Computed values

Formula & Symmetry & Method & Result \\
\hline
hexagonal Ba2Zn2Sb2O & P6_3/mmc, hexagonal & r2SCAN+rVV10 & dNN(Zn–O) 2.02 angstrom; dNN(Ba–O) 2.64 angstrom; dNN(Zn–Sb) 2.74 angstrom; dNN(Ba–Sb) 3.49 angstrom \\
monoclinic C4H8F4O2Te & C2/c, monoclinic & r2SCAN+rVV10 & dNN(C–H) 1.09 angstrom; dNN(C–O) 1.44 angstrom; dNN(Te–F) 1.89 angstrom \\
tetragonal Zr2ZnAl & P4/mmm, tetragonal & r²SCAN & dNN(Zr–Zn) 2.92 angstrom; dNN(Zr–Al) 2.98 angstrom \\
orthorhombic YNiSn2 & Cmcm, orthorhombic & r²SCAN & dNN(Ni–Sn) 2.43 angstrom; dNN(Y–Sn) 3.29 angstrom \\
tetragonal Zr3FeZn2 & P4/mmm, tetragonal & r²SCAN & dNN(Zr–Fe) 2.79 angstrom; dNN(Zr–Zn) 2.88 angstrom \\
rhombohedral CaIn2As2O7 & R32, rhombohedral & r²SCAN & dNN(As–O) 1.79 angstrom; dNN(In–O) 1.96 angstrom; dNN(Ca–O) 2.42 angstrom \\
RbAuH3 & I4/mmm & r²SCAN & dNN(Au–H) 1.65 angstrom; dNN(Rb–H) 3.09 angstrom \\
Sr2CoZrO6 & Fm-3m & r2SCAN+U & dNN(Co–O) 1.87 angstrom; dNN(Zr–O) 2.06 angstrom; dNN(Sr–O) 2.78 angstrom \\